DFT results

r2SCAN meta-GGA predicts that Y2Zn2Sn (Cmmm, orthorhombic) has a plasma frequency of 4.18 eV, a rms Fermi velocity of 4.77 ×10⁵ m/s, a resistivity times mean free path of 14.6 ×10⁻¹⁶ Ω m², a lowest plasma frequency of 3.23 eV, a highest plasma frequency of 5.29 eV and a resistivity times mean free path along best axis of 9.30 ×10⁻¹⁶ Ω m².
r2SCAN+rVV10 gives Im-3m Na(110) on Ia-3 In2O3(110) (remark: this method failed a lab check: work of separation) a work of separation of 1.63 J/m².
r2SCAN meta-GGA predicts that Y4CuIn3 (P4/mmm) has a states at the Fermi level per eV per atom of its element (Y 4d) of 0.86, a states at the Fermi level per eV per atom of its element (Cu 3d) of 0.15, a states at the Fermi level per eV per atom of its element (In 5s) of 0.037 and a states at the Fermi level per eV per atom of its element (In 5p) of 0.26.
DFT (PBEsol) predicts that OsCuAl (P4/nmm) has a lowest optical phonon at the zone centre (negative if imaginary) of 83.53 cm⁻¹.
r2SCAN+U predicts that CsZnMoF6 (Imma, orthorhombic) has an electrons per atom (filled shells, F 2p) of 5.7 and a band centre from the valence band top (filled shells, F 2p) of -4.43 eV.
r2SCAN+U gives ZnNi3(P2O7)2 (P21/c) an electron density of states mass of 22 m_e, an effective density of conduction states at 300 K of 2.5e+21 per cm³, a distance to the next conduction band of its spin of 0.21 eV, a hole mass of 16 m_e, a hole density of states mass of 14 m_e and an effective density of valence states at 300 K of 1.3e+21 per cm³.
DFT (PBEsol) gives rutile SnO2 (P42/mnm) (at 5 GPa) a change in volume of -2.474 %.
r2SCAN+rVV10 with HSE06 band edges gives I4mm BaSrTi2O6(100) [perovskite (110)] on F-43m SiGe(110) a valence offset (film less substrate) of -3.15 eV and a conduction offset (film less substrate) of -0.85 eV.